crystal & theory & work of separation [J m-2] & shortest nearest-neighbour distance across the interface [Å] & interfacial dipole shift [eV] \\
\hline
cubic TlBr(100) on hexagonal ZnS(10-10) & r2SCAN+rVV10 & 0.40 & 2.49 & -1.57 \\